Calculated properties

- W2Cs3N5 (P-3m1, No. 164): DFT (r2SCAN) total spin moment 0.00 μB per formula unit
- Pd4Rb3F12 (Im-3m, No. 229): DFT (r2SCAN) total spin moment 0.00 μB per formula unit
- Th3Bi2O8I2 (I4mm, No. 107): r2SCAN+rVV10 total spin moment 0.00 μB per formula unit
- SrN6 (Fddd, No. 70): r2SCANh total spin moment 0.00 μB per formula unit
- TiBO3 (C2/c): r2SCAN+U+rVV10 (remark: the magnetic order is undecided) total spin moment 0.00 μB per formula unit
- InScZn2S4 (R-3m, No. 166): r2SCAN+rVV10 total spin moment 0.00 μB per formula unit
- CrMo2ZrN4 (P3m1, No. 156): hybrid DFT (HSE06) (remark: another spin order may be lower) total spin moment 2.65 μB per formula unit
- InBiAg2S4 (P2/m, No. 10): DFT (r2SCAN) total spin moment 0.00 μB per formula unit
- SrAg4Si2 (Cmmm): DFT (r2SCAN) total spin moment 0.00 μB per formula unit
- Al2Tc (I4/mmm, No. 139): DFT (r2SCAN) total spin moment 0.80 μB per formula unit
- Mg2UNb3N6 (C2/m): DFT (r2SCAN) total spin moment 0.00 μB per formula unit
- PdCoRa2O4 (I4/mmm, No. 139): r2SCAN+U total spin moment 0.00 μB per formula unit
- CuFeAg2Sb2O8 (P-4, No. 81): DFT (LDA) (remark: another spin order may be lower) total spin moment 4.54 μB per formula unit
- Cu2PuSi2 (I4/mmm, No. 139): DFT (LDA) total spin moment 0.00 μB per formula unit
- Sn6Mn6Mg (P6/mmm, No. 191): DFT-PBEsol (remark: other calculations of this phase find no net moment) total spin moment 13.23 μB per formula unit
- TaNBr (P21/m): r2SCAN+rVV10 total spin moment 0.00 μB per formula unit
- Cr3SiTe3 (R-3m, No. 166): DFT (r2SCAN) total spin moment 3.23 μB per formula unit
- hexagonal Co3N: rMS-RPBEl (remark: other calculations of this phase find no net moment) total spin moment 3.23 μB per formula unit
- YB3O6 (Pbcn): hybrid DFT (HSE06) total spin moment 0.00 μB per formula unit
- W2ZnLa5SrO13Cl5 (P-1, No. 2): r2SCAN+rVV10 total spin moment 0.00 μB per formula unit
- MnCd3Se4 (R3m, No. 160): PBEsol+SOC (remark: not the ground state) total spin moment 5.00 μB per formula unit
- PuYK2O4 (P2/m, No. 10): DFT (r2SCAN) total spin moment 0.00 μB per formula unit
- CuKCs2F6 (Fm-3m, No. 225): HSE12 (remark: other calculations of this phase find no net moment) total spin moment 2.0 μB per formula unit
- NiZr2Si (Amm2, No. 38): DFT (r2SCAN) total spin moment 0.77 μB per formula unit